Calculated properties

YCo2Sb2 (space group I4/mmm) by r2SCAN + SOC → orbital moments (spins along c, Co) 0.055 μB, orbital moments (spins along a, Co) 0.037 μB
Ba2Pd7 (space group R-3m, rhombohedral) by anisotropic Eliashberg theory in r2SCAN → superconducting temperature by anisotropic Eliashberg theory in r2SCAN, with any correction for spin-orbit coupling 0.1 K
barium trisulfide (space group P2_12_12, orthorhombic) by r2SCAN+rVV10 shifted to the HSE06 gap → refractive index at long wavelengths 2.35, electronic permittivity 5.54, refractive index at 589 nm 2.61, birefringence at long wavelengths 0.429, birefringence at 589 nm 0.684, onset of direct absorption at 1 per μm 2.14 eV
As4Se3S3 (space group Pmc21) by an independent-particle absorption spectrum (r2SCAN, shifted to HSE06's gap) → computed height of the onset of absorption above the band gap 0.09 eV, birefringence at 589 nm 1.503, refractive index at 589 nm 4.98; vs observed: As4Se3S3 (amorphous): refractive index 2.62 (at 1550 nm)
MgHg4S5 (space group I-4m2, tetragonal), (1110) slab, MgHg4S5-terminated, with MgHg4S5 beneath, from the bulk band edges by r2SCAN+rVV10 → surface electron affinity 5.5 eV
Rb2In2SnO6 (space group C2/m, monoclinic) by DFT-r2SCAN → electron density of states mass 0.34 m_e, effective density of conduction states at 300 K 5.1e+18 per cm³, distance to the next conduction band 3.21 eV, hole mass 3.9 m_e, hole density of states mass 8.3 m_e, effective density of valence states at 300 K 6e+20 per cm³
HfTiAg2Ge4 (space group P4mm, tetragonal) by DFT-r2SCAN → energy of formation -0.2 eV/atom
P63/mcm Ti5Si3(10-10) on P2/c ZnWO4(110) by r2SCAN+rVV10 (remark: this method failed a lab check: work of separation) → work of separation 3.27 J/m²